| Formula | Space group | Functional | Result |
|---|---|---|---|
| GdB2C2 | P4/mbm, #127 | DFT-r2SCAN | percentage of the positive CTE contribution offset by negative-Grüneisen modes at room temperature (r2SCAN) 0.00 %; fully quasi-harmonic mean linear thermal expansivity at room temperature computed with r2SCAN 6.0 10⁻⁶/K; Young's modulus × (r2SCAN average linear CTE at room temperature)² 10.8 J/(m³ K²) |
| FeAlN2 | P-4m2, #115 | DFT-r2SCAN | percentage of the positive CTE contribution offset by negative-Grüneisen modes at room temperature (r2SCAN) 15 %; fully quasi-harmonic mean linear thermal expansivity at room temperature computed with r2SCAN 2.8 10⁻⁶/K |